Simulation summary

ZnTlY3P4 [No. 215] by SevenNet-0 (machine-learned potential) => unit cell volume (Z = 1) 272.0 Å³
Ca4Ni3C3N2 [No. 12] by DFT (r2SCAN) => unit cell volume 355.7 Å³, number of atoms in the cell 24
LiPbSmCl6 [P-31c] by r2SCAN+rVV10 => cell volume V (Z = 2) 486.2 Å³, volume per atom 27.01 Å³
W3MoS8 [No. 160] by PBE+D3(BJ) => unit-cell volume (hexagonal axes, 36 atoms) 623.6 Å³, volume per atom 17.32 Å³